Simulation summary

formula & symmetry & case & method & remark & surface energy σ [J/m2] \\
\hline
AgY$_{2}$Se(001) & Cmcm & AgY2Se termination above AgY2Se & DFT-r2SCAN & - & 1.1 \\
Mo$_{2}$Ce$_{2}$C$_{3}$(31$\bar{1}$) & C2/m & Mo termination above Ce$_{2}$C$_{3}$ & DFT-r2SCAN & - & 1.6 \\
Sc2WO6 & P321 & (10-11) surface & DFT-r2SCAN & may be polar & 1.6 \\
Nd2AlN3 & C2/c & (101) surface & DFT-r2SCAN & - & 1.4 \\
CaZr(AsO4)2 & I-4m2 & (100) surface, ending in O over O and CaZrAs2O4 & DFT-r2SCAN & - & 0.6 \\
V$_{3}$Sr$_{2}$O$_{9}$(111) & Cc & - & DFT-r2SCAN & may be polar & 0.7 \\
lithium metaborate (LiBO$_{2}$) & Pca2$_{1}$ & (010)-oriented surface & DFT-r2SCAN & - & 0.8 \\
CrVP(012) & Pnma & - & r2SCAN+rVV10 & perhaps lowered by a distortion & 2.2 \\
cadmium tin phosphide chalcopyrite(213) & - & - & r2SCAN+rVV10 & may be polar & 1.0 \\
ordered CuGa$_{0.75}$Al$_{0.25}$Te$_{2}$(102) & P$\bar{4}$ & - & r2SCAN+rVV10 & - & 0.6 \\
Fe5Ir7 & Cmmm & (201) surface & DFT-r2SCAN & - & 2.2 \\
La$_{5}$As$_{4}$Se(001) & Immm & - & r2SCAN+rVV10 & - & 1.0 \\
Fe$_{2}$MgCu$_{3}$O$_{8}$(10$\bar{1}$1) & R$\bar{3}$m & half a layer of Cu termination above Fe & DFT-r2SCAN & - & 1.6 \\
Mo$_{2}$Li$_{3}$N$_{4}$(0001) & P$\bar{6}$m2 & - & DFT-r2SCAN & - & 0.2 \\
LaCoC2 & Cc & (010) surface, 5.4 Å film & DFT-PBEsol & - & 1.4 \\
In$_{9}$Cu$_{11}$(11$\bar{4}$) & P2/m & - & DFT-r2SCAN & - & 1.0 \\